formula  expt.  method  remark  result
film of Imm2 SrSi6N8 (110) on P42/mnm TiO2 (100), fit 2  -  r2SCAN+rVV10 with HSE06 band edges  -  valence band offset Ev(SrSi6N8) − Ev(TiO2) 1.14 eV; conduction band offset Ec(SrSi6N8) − Ec(TiO2) 2.21 eV
film of I-42d CuInS2 (110) on F-43m SiGe (110)  -  HSE06 hybrid DFT  not checked against measurements  valence band offset Ev(CuInS2) − Ev(SiGe) -0.94 eV; conduction band offset Ec(CuInS2) − Ec(SiGe) -0.77 eV
film of F-43m BP (110) on Pnma GdScO3 (001), fit 2  -  r2SCAN+rVV10 with HSE06 band edges  4f levels left out  valence band offset Ev(BP) − Ev(GdScO3) 3.82 eV; conduction band offset Ec(BP) − Ec(GdScO3) -0.513 eV
P21/m TiS3(001) on R-3c Al2O3(01-12)  -  r2SCAN+rVV10 with HSE06 band edges  -  valence band offset Ev(TiS3) − Ev(Al2O3) 1.78 eV; conduction band offset Ec(TiS3) − Ec(Al2O3) -5.33 eV
film of R-3m Bi2Te2Se (0001) on P4/nmm WO3 (001)  -  r2SCAN+rVV10 with HSE06 band edges  -  valence band offset Ev(Bi2Te2Se) − Ev(WO3) 1.95 eV
P63/mmc MoS2(0001) on R-3m Sr2NI(0001)  -  r2SCAN+rVV10 with HSE06 band edges  -  valence band offset Ev(MoS2) − Ev(Sr2NI) 0.57 eV; conduction band offset Ec(MoS2) − Ec(Sr2NI) -0.78 eV
film of P-4m2 HgCdTe2 (112) [zincblende (110)] on P-4m2 CdZnTe2 (112) [zincblende (110)], fit 4  -  HSE06 hybrid DFT  not checked against measurements  valence band offset Ev(HgCdTe2) − Ev(CdZnTe2) 0.15 eV; conduction band offset Ec(HgCdTe2) − Ec(CdZnTe2) -0.93 eV
film of I-42d ZnGeAs2 (110) on P-4m2 InGaP2 (100) [zincblende (110)]  -  r2SCAN+rVV10 with dielectric-dependent hybrid r2SCAN band edges  not checked against measurements  valence band offset Ev(ZnGeAs2) − Ev(InGaP2) 0.49 eV; conduction band offset Ec(ZnGeAs2) − Ec(InGaP2) -0.43 eV
film of I-43m Ca4Al6O13 (100) on F-43m LuNiSb (100)  -  r2SCAN+rVV10 with HSE06 band edges  -  valence band offset Ev(Ca4Al6O13) − Ev(LuNiSb) -4.48 eV; conduction band offset Ec(Ca4Al6O13) − Ec(LuNiSb) 0.77 eV
R-3m KLaO2(10-14) on Fd-3m Si(110), fit 2  -  r2SCAN+rVV10 with HSE06 band edges  -  valence band offset Ev(KLaO2) − Ev(Si) -1.68 eV; conduction band offset Ec(KLaO2) − Ec(Si) 2.33 eV
film of R-3 MnTiO3 (10-14) on I4/mmm Ba2HfS4 (001)  -  r2SCAN+rVV10 with HSE06 band edges  -  valence band offset Ev(MnTiO3) − Ev(Ba2HfS4) -0.54 eV; conduction band offset Ec(MnTiO3) − Ec(Ba2HfS4) 1.19 eV
film of P63mc ZnO (0001)B on Fd-3m Si (111), fit 3  the interface of ZnO with Si: valence band offset = 3.37 eV (Si's edge is the higher, film, B-doped hydrogenated microcrystalline Si on Al-doped ZnO, corrected for band bending, hard X-ray photoelectron spectroscopy)  r2SCAN+rVV10 with HSE06 band edges  -  valence band offset Ev(ZnO) − Ev(Si) -2.24 eV; conduction band offset Ec(ZnO) − Ec(Si) -0.831 eV
film of Fm-3m KBr (100) on Fm-3m Mg2Si (110)  -  r2SCAN+rVV10 with HSE06 band edges  -  valence band offset Ev(KBr) − Ev(Mg2Si) -4.11 eV; conduction band offset Ec(KBr) − Ec(Mg2Si) 0.87 eV
film of P21/m PbTi3O7 (001) on I41/a CaMoO4 (112)  -  r2SCAN+rVV10 with HSE06 band edges  -  valence band offset Ev(PbTi3O7) − Ev(CaMoO4) 1.90 eV; conduction band offset Ec(PbTi3O7) − Ec(CaMoO4) 0.36 eV
film of P41212 SiO2 (100) on F-43m ZnSe (110)  -  r2SCAN+rVV10 with HSE06 band edges  -  valence band offset Ev(SiO2) − Ev(ZnSe) -2.35 eV; conduction band offset Ec(SiO2) − Ec(ZnSe) 2.86 eV
film of C2/m SrBi2O4 (100) on I-42d CuGaS2 (110)  -  r2SCAN+rVV10 with HSE06 band edges  -  valence band offset Ev(SrBi2O4) − Ev(CuGaS2) -1.88 eV; conduction band offset Ec(SrBi2O4) − Ec(CuGaS2) -0.530 eV
R-3m GeSb2Te4(0001) on R-3 CaPdF6(01-12)  -  r2SCAN+rVV10 with HSE06 band edges  -  valence band offset Ev(GeSb2Te4) − Ev(CaPdF6) 4.09 eV; conduction band offset Ec(GeSb2Te4) − Ec(CaPdF6) -0.118 eV
P4mm PbTiO3(100) on Pm-3m BaZrO3(110)  -  r2SCAN+rVV10 with HSE06 band edges  -  valence band offset Ev(PbTiO3) − Ev(BaZrO3) 0.65 eV; conduction band offset Ec(PbTiO3) − Ec(BaZrO3) -1.17 eV
film of Fm-3m Li2S (111) on Fm-3m ThO2 (111)  -  r2SCAN+rVV10 with HSE06 band edges  -  valence band offset Ev(Li2S) − Ev(ThO2) 1.11 eV; conduction band offset Ec(Li2S) − Ec(ThO2) -0.595 eV
film of R-3 ZnPdF6 (01-12) on P2/c ScTaO4 (010)  -  r2SCAN+rVV10 with HSE06 band edges  -  valence band offset Ev(ZnPdF6) − Ev(ScTaO4) -2.74 eV; conduction band offset Ec(ZnPdF6) − Ec(ScTaO4) -4.63 eV
film of F-43m ZnSe (100) on P213 ZrOS (100), fit 2  -  r2SCAN+rVV10 with HSE06 band edges  -  valence band offset Ev(ZnSe) − Ev(ZrOS) 1.39 eV; conduction band offset Ec(ZnSe) − Ec(ZrOS) 0.245 eV
film of P212121 BaGeO3 (001) on Fm-3m MgO (100)  -  r2SCAN+rVV10 with HSE06 band edges  -  valence band offset Ev(BaGeO3) − Ev(MgO) -2.14 eV; conduction band offset Ec(BaGeO3) − Ec(MgO) -3.33 eV
F-43m InP(111)A on F-43m AlSb(111)B, fit 3  -  r2SCAN+rVV10 with HSE06 band edges  not checked against measurements  valence band offset Ev(InP) − Ev(AlSb) -0.60 eV; conduction band offset Ec(InP) − Ec(AlSb) -0.77 eV
film of P4/nmm Bi2OS2 (001) on I4mm BaSrTi2O6 (110) [perovskite (100)]  -  r2SCAN+rVV10 with HSE06 band edges  -  valence band offset Ev(Bi2OS2) − Ev(BaSrTi2O6) 1.78 eV
film of F-43m CuBr (110) on P63/mmc SrAgP (10-10)  -  r2SCAN+rVV10 with HSE06 band edges  -  valence band offset Ev(CuBr) − Ev(SrAgP) -1.08 eV; conduction band offset Ec(CuBr) − Ec(SrAgP) 0.16 eV
film of Pna21 BeSiN2 (010) on R-3m La2GeI2 (0001)  -  r2SCAN+rVV10 with HSE06 band edges  -  valence band offset Ev(BeSiN2) − Ev(La2GeI2) -2.47 eV; conduction band offset Ec(BeSiN2) − Ec(La2GeI2) 3.39 eV
film of R3m MoS2 (0001) on R-3 ZnSnF6 (01-12)  -  r2SCAN+rVV10 with HSE06 band edges  -  valence band offset Ev(MoS2) − Ev(ZnSnF6) 5.95 eV; conduction band offset Ec(MoS2) − Ec(ZnSnF6) 1.03 eV
film of P4/nmm WO3 (001) on Fdd2 Ag2O3 (010)  -  r2SCAN+rVV10 with HSE06 band edges  -  valence band offset Ev(WO3) − Ev(Ag2O3) -0.841 eV; conduction band offset Ec(WO3) − Ec(Ag2O3) -0.877 eV
film of I-42m Cu2ZnSiTe4 (001) on Cmc21 Al4CO4 (010)  -  r2SCAN+rVV10 with HSE06 band edges  -  valence band offset Ev(Cu2ZnSiTe4) − Ev(Al4CO4) 4.22 eV; conduction band offset Ec(Cu2ZnSiTe4) − Ec(Al4CO4) -0.11 eV
film of I-42d CuGaSe2 (110) on F-43m GaAs (110)  -  r2SCAN+rVV10  -  valence band offset Ev(CuGaSe2) − Ev(GaAs) 0.09 eV
F-43m CuBr(110) on P-4m2 AlGaAs2(100) [zincblende (110)], fit 3  -  r2SCAN+rVV10  this method missed its lab check  valence band offset Ev(CuBr) − Ev(AlGaAs2) 0.14 eV; conduction band offset Ec(CuBr) − Ec(AlGaAs2) -0.36 eV
P63mc MgTe(11-20) on I41/amd TiO2(112)  -  r2SCAN+rVV10 with HSE06 band edges  -  valence band offset Ev(MgTe) − Ev(TiO2) 2.85 eV; conduction band offset Ec(MgTe) − Ec(TiO2) 2.37 eV